Calculated properties

Q: What does r²SCAN+rVV10 give for WTeSe (P-3m1) (at 600 K)?
A: The median group velocity of heat-carrying phonons along the direction of highest thermal conductivity is 1.9 km s⁻¹ and the median lifetime of heat-carrying phonons along the direction of highest thermal conductivity is 23 ps.

Q: What does DFT (r2SCAN) give for InLaO3 (P21/m, No. 11) (calculated at 300 K)?
A: The median group velocity of heat-carrying phonons along the direction of highest thermal conductivity is 2.5 km s⁻¹ and the median lifetime of heat-carrying phonons along the direction of highest thermal conductivity is 15 ps.

Q: What does r²SCAN+rVV10 give for AuSbSe (Cm, No. 8) (calculated at 300 K)?
A: The median v_g of heat-carrying phonons along the direction of lowest κ is 0.76 km s⁻¹ and the median heat-carrier lifetime in the least thermally conductive direction is 14 ps.

Q: What does r²SCAN+rVV10 give for GdCsSiS4 (P212121, No. 19) (calculated at 300 K)?
A: The median v_g of heat-carrying phonons along the direction of lowest κ is 1.2 km s⁻¹ and the median heat-carrier lifetime in the least thermally conductive direction is 14 ps.